## Cu$_{2}$Ga$_{2}$SSe$_{3}$ (space group C2, monoclinic)
r2SCAN meta-GGA results
remark: signs depend on the cell's orientation
ions' part of the Pockels coefficient (r43): -0.43 pm/V
ions' part of the Pockels coefficient (r32): -0.43 pm/V
ions' part of the Pockels coefficient (r63): -0.52 pm/V
ions' part of the Pockels coefficient (r12): 0.62 pm/V
ions' part of the Pockels coefficient (r52): -0.36 pm/V
ions' part of the Pockels coefficient (r41): -0.32 pm/V

## Ag$_{2}$GePbS$_{4}$ (space group Ama2, orthorhombic)
r2SCAN meta-GGA results
remark: signs depend on the cell's orientation
ions' part of the Pockels coefficient (r51): 14.1 pm/V
ions' part of the Pockels coefficient (r33): 9.74 pm/V
ions' part of the Pockels coefficient (r13): 3.73 pm/V
ions' part of the Pockels coefficient (r23): 3.69 pm/V
ions' part of the Pockels coefficient (r42): -0.83 pm/V

## Ga$_{2}$Se$_{2}$Te (space group Cc, monoclinic)
r2SCAN and r2SCAN+rVV10 results
remark: signs depend on the cell's orientation
ions' part of the Pockels coefficient (r33): 1.44 pm/V
ions' part of the Pockels coefficient (r13): -2.16 pm/V
ions' part of the Pockels coefficient (r11): 1.77 pm/V
ions' part of the Pockels coefficient (r51): -0.43 pm/V
ions' part of the Pockels coefficient (r42): -0.26 pm/V
ions' part of the Pockels coefficient (r23): 0.04 pm/V

## S$_{3}$SeSn$_{2}$ (space group Cm, monoclinic)
r2SCAN and r2SCAN+rVV10 results
remark: signs depend on the cell's orientation
ions' part of the Pockels coefficient (r23): 0.29 pm/V
ions' part of the Pockels coefficient (r42): 0.25 pm/V
ions' part of the Pockels coefficient (r11): -0.15 pm/V
ions' part of the Pockels coefficient (r53): 0.09 pm/V
ions' part of the Pockels coefficient (r31): -0.01 pm/V
ions' part of the Pockels coefficient (r13): -0.22 pm/V

## O$_{5}$SiZn$_{2}$ (space group Imm2, orthorhombic)
r2SCAN meta-GGA results
remark: signs depend on the cell's orientation
ions' part of the Pockels coefficient (r13): 0.37 pm/V
ions' part of the Pockels coefficient (r42): -0.14 pm/V
ions' part of the Pockels coefficient (r33): 0.18 pm/V
ions' part of the Pockels coefficient (r51): -0.50 pm/V
ions' part of the Pockels coefficient (r23): 0.31 pm/V